{"compound": "trigonal InSiSe3", "space_group": "P-31m, no. 162", "system": "indium vacancy defect", "method": "DFT-HSE06", "remark": "further charges may be stable", "(+1/+3) thermodynamic transition level above the valence band edge [eV]": 0.44, "(+1/+3) thermodynamic transition level below the conduction band edge [eV]": 1.20, "(-1/+1) thermodynamic transition level above the valence band edge [eV]": 0.73, "(-1/+1) thermodynamic transition level below the conduction band edge [eV]": 0.91, "(-2/-1) thermodynamic transition level above the valence band edge [eV]": 1.04, "(-2/-1) thermodynamic transition level below the conduction band edge [eV]": 0.59}
{"compound": "monoclinic Ba2GaGeN", "space_group": "P2_1/m, no. 11", "system": "nitrogen vacancy defect", "method": "r²SCAN+rVV10 with HSE06 band edges", "remark": "further charges may be stable", "(0/+1) thermodynamic transition level above the valence band edge [eV]": 0.37, "(0/+1) thermodynamic transition level below the conduction band edge [eV]": 0.01}
{"compound": "monoclinic cadmium arsenate (Cd3(AsO4)2)", "space_group": "P2_1/c, no. 14", "system": "indium substitutional on cadmium, Wyckoff 4e, x = 0.05, y = 0.12, z = 0.16", "method": "DFT-HSE06", "(0/+1) thermodynamic transition level above the valence band edge [eV]": 3.47, "(0/+1) thermodynamic transition level below the conduction band edge [eV]": 0.04}
{"compound": "TeSeO4", "space_group": "Cc", "system": "Cl on O's site, site 4a at 0.5 0.25 0.82", "method": "r²SCAN with HSE06 band edges", "(-1/+1) thermodynamic transition level above the valence band edge [eV]": 2.22, "(-1/+1) thermodynamic transition level below the conduction band edge [eV]": 1.97}